crystal & space group & case & experimental value & method & remark & result \\
\hline
GaLaPtZn2 & No. 44 & - & - & r2SCAN meta-GGA & - & free-carrier plasma frequency 5.13 eV; root-mean-square Fermi velocity 5.53 ×10⁵ m/s; electrical resistivity times electron MFP 11.0 ×10⁻¹⁶ Ω m²; smallest principal plasma frequency 3.99 eV; Drude plasma energy (maximum over directions) 5.65 eV; ρλ along the most favorable axis 9.02 ×10⁻¹⁶ Ω m² \\
AlO3Y perovskite & - & Se at the Al position, substitution level 1/8 & - & HSE06 hybrid DFT & - & ΔE_sub 11.0 eV \\
Fm-3m CsF(100) on P21/c As2Se3(010) & - & - & - & r2SCAN+rVV10 with HSE06 band edges & - & valence-band offset (CsF minus As2Se3) -1.64 eV; conduction-band offset (CsF minus As2Se3) 3.74 eV \\
Ag2AlO4Sc & No. 164 & temperature: 300 K & - & r2SCAN meta-GGA & - & phonon frequency at 50% of cumulative κ_lat (grain size 100 nm) 145 1/cm; phonon frequency at 90% of cumulative κ_lat (grain size 100 nm) 339 1/cm \\
Ga3Os & No. 136 & - & - & r2SCAN meta-GGA & - & specific heat capacity at constant volume cV (T = 298 K) 0.235 J/(g K) \\
TaIr2Zn & I4/mmm & (114) surface & - & r2SCAN meta-GGA & - & workfunction 4.3 eV \\
Al2As3In2N & No. 156 & - & - & GFN1-xTB (tight binding) & - & V/N 21 A^3/atom \\
BCaLaO4 & No. 62 & - & - & r2SCAN meta-GGA & - & Pugh ratio (K/G) 2.60; longitudinal sound velocity 6.05 km s⁻¹; transverse acoustic velocity 3.05 km s⁻¹; mean acoustic wave velocity 3.42 km s⁻¹; Debye characteristic temperature 419 K; κL,min 1.1 W m-1 K-1 \\
Pb2V2O7 & P21/c & - & density = 6.38 g/cm³ (chervetite, calculated from X-ray cell) & r2SCAN meta-GGA & - & elastic shear modulus 20.2 GPa; Young's modulus 53.1 GPa; Poisson's ratio ν 0.31; ρ_calc 6.32 g/cc; bulk modulus (K) 46.0 GPa; universal elastic anisotropy index 1.8 \\
TlSbTe2(10-11) [R-3m] with a MgGeAs2(110) [I-42d] overlayer & - & - & - & r2SCAN+rVV10 with HSE06 band edges & - & valence-band offset (MgGeAs2 minus TlSbTe2) -0.28 eV \\
amorphous Al0.5Si0.5O0.97N0.52 & - & - & - & r2SCAN+rVV10 & a learned potential made the glass & average BEC of Al 2.77 e; average BEC of N -2.20 e; average BEC of O -1.88 e; average BEC of Si 3.17 e \\
BTi & No. 62 & - & - & vdW-DF2 & - & net spin moment 0.0 μB/atom \\
CuPZr4 & No. 124 & compare: mixture & - & DFT-LDA & - & LDA equilibrium volume 17.77 A^3/atom; energy of formation ΔEf (DFT-LDA) -0.628 eV per atom \\
As2Ni4P2PdRh3 & No. 1 & - & - & GGA-PBEsol & - & V/N 12 A^3/atom \\
Ge3Ir2Ti3 & No. 189 & (10-10) surface plane, 12.2 Å thick layer & - & GGA-PBEsol & - & workfunction 4.6 eV \\
Ag2Br2ClNa & No. 36 & - & - & r2SCAN+rVV10 & - & average electron effective mass 0.35 mₑ \\
Al4GeO8 & No. 12 & - & - & SevenNet-l3i5 (machine-learned potential) & - & Debye temperature (elastic) 751.1 K \\
Ni6PtRh5 & No. 71 & - & - & r2SCAN meta-GGA & - & site-projected magnetic moment of Pt 0.40 Bohr magnetons \\
Bi3Sb4Sn & No. 38 & - & - & r2SCAN+rVV10 & - & spectral reflectance R(λ) at 450 nm 81 %; spectral reflectance R(λ) at 550 nm 80 %; spectral reflectance R(λ) at 633 nm 78 %; spectral reflectance R(λ) at 650 nm 78 % \\
CaCuIrLa & No. 38 & - & - & r2SCAN meta-GGA & - & worst-axis ρ0λ 19.1 ×10⁻¹⁶ Ω m² \\
Fd-3m LiZn(100) on P63/mmc MgMoN2(10-14), fit 2 & - & - & - & r2SCAN+rVV10 & this method failed a lab check: work of separation & W_sep 2.19 J m⁻² \\
BaMg2Zn2 & C2/m & - & - & r2SCAN meta-GGA & - & bulk modulus K 28 GPa \\
La5AlTe4 & I4/m & - & - & r2SCAN+rVV10 & - & electron occupation of the 5s subshell per tellurium atom 1.6; occupied Te 5s band center relative to the Fermi level -12.04 eV; electron occupation of the 5p subshell per tellurium atom 4.4; occupied Te 5p band center relative to the Fermi level -3.77 eV \\
monoclinic O4WZn & - & W vacancy & - & r2SCAN with HSE06 band edges & further charges may be stable & zero-phonon line energy E_ZPL for capture of a hole by the defect with charge -2 2.30 eV; structural relaxation energy after a defect of charge -2 captures a hole 1.03 eV; average vibrational quantum for hole capture by a center of charge -2 26 meV; lower bound on the Huang–Rhys factor S for hole capture in charge state -2 40.1; classical barrier ΔEb for non-radiative hole capture in the -2 charge state 0.39 eV; luminescence peak if a centre of charge -2 captures a hole radiatively 1.27 eV \\
AgNbSe4Tl2 & No. 70 & - & - & r2SCAN+rVV10 & - & EFG tensor eigenvalue Vzz for Tl -3.65 ×10²¹ V/m²; electric field gradient asymmetry η at the thallium nucleus 0.92; EFG tensor eigenvalue Vzz for Ag -4.43 ×10²¹ V/m²; electric field gradient asymmetry η at the silver nucleus 0.41; EFG tensor eigenvalue Vzz for Nb 1.66 ×10²¹ V/m²; electric field gradient asymmetry η at the niobium nucleus 0.94 \\
Ba2Cu3S5 & No. 65 & under biaxial strain of +1% in the (001) plane & - & HISS & doubtful: it relaxed to a cell whose proportions differ from the given one's by over 8% & computed electronic band gap 0.0 eV \\
MoO3-II & - & - & MoO3 (Pnma): refractive index = 2.3 & HSE06+BSE & - & Eb (lowest direct exciton) 1.177 eV; EX (lowest bright state) 2.999 eV; refractive index at 589 nm including excitonic effects 2.449 \\
FePd2Ni6 & C2/m & (001) surface, 10.8 Å film & - & vdW-DF-cx & - & electronic DOS in a window of about ±0.2 eV centered on the Fermi energy 1.229 states/eV per atom; DOS spin polarization near EF -74.67 %; maximum atom-resolved spin moment 2.873 Bohr magnetons \\
Co3CuNi3 & No. 8 & - & - & MACE-MPA-0 (machine-learned potential) & - & Hill-averaged shear modulus GH 96.99 GPa; VRH Young's modulus 250.2 GPa; Hill-averaged Poisson ratio 0.290; isotropic aggregate VP 6.066 km s⁻¹; polycrystalline shear wave velocity 3.301 km s⁻¹; Debye temperature (elastic) 491.5 K \\
YbNiIn2 & Cmcm & - & - & PBEsol+SOC & - & electronic DOS in a window of about ±0.2 eV centered on the Fermi energy 0.446 states/eV per atom \\
S2Ti & - & 2D sheet & - & rSCAN & - & computed electronic band gap 0.3 eV \\
ScSeTe & No. 63 & - & - & r2SCAN+rVV10 & - & EFG tensor eigenvalue Vzz for Sc 1.07 ×10²¹ V/m²; electric field gradient asymmetry η at the scandium nucleus 0.01; unsigned quadrupole coupling constant (QCC) of Sc 5.67 MHz; highest zero-field quadrupole resonance frequency of the Sc nuclei 1.22 MHz; EFG tensor eigenvalue Vzz for Te 62.1 ×10²¹ V/m²; electric field gradient asymmetry η at the tellurium nucleus 0.31 \\